Simulation summary

## rhombohedral NaAg3ZrSeS3 [R3m, #160]
r2SCAN results
unit cell volume (hexagonal axes): 700.1 Å³
number of atoms in the cell: 27
volume per atom: 25.93 Å³

## orthorhombic Sc2RhCu intermetallic [Pmma, #51]
r2SCAN results
unit cell volume (8 atoms): 134.3 Å³

## cubic ZrZn2Ga intermetallic [Fm-3m, #225]
rev-vdW-DF2 results
unit cell volume (Z = 4): 269.0 Å³
volume per atom: 16.81 Å³

## monoclinic PtSi15O32 [C2, #5]
r2SCAN0 results
unit cell volume: 737.3 Å³
number of formula units Z: 2
volume per atom: 7.680 Å³

## SnGe7 [P-43m]
LDA results
unit cell volume: 189.1 Å³
number of formula units Z: 1
volume per atom: 23.63 Å³

## monoclinic hafnium molybdenum silicide (Hf2MoSi2) [C2/m, #12]
PET-OMat-S (machine-learned potential) results
unit cell volume: 342.6 Å³
number of formula units Z: 4

## hexagonal Pr3Lu3CrSbTe [P-6, #174]
r2SCAN results
unit cell volume (9 atoms): 261.5 Å³

## orthorhombic Cr2Zr2SiO12 [Pbcn, #60]
r2SCAN results
unit cell volume: 1117 Å³
number of formula units Z: 4

## orthorhombic tantalum oxide (Ta3O2) [Aem2, #39]
PBE results
unit cell volume: 579.7 Å³
number of formula units Z: 8

## monoclinic magnesium copper oxide (Mg5CuO6) [Cm, #8]
SevenNet-0 (machine-learned potential) results
unit cell volume: 273.0 Å³
number of formula units Z: 2
volume per atom: 11.38 Å³

## monoclinic InBAsSb [Pm, #6]
SevenNet-0 (machine-learned potential) results
unit cell volume (8 atoms): 183.2 Å³

## tetragonal ordered Mg0.2Hg0.8Se0.4Te0.6 [I-4m2, #119]
PBEsol results
unit cell volume: 633.7 Å³
number of atoms in the cell: 20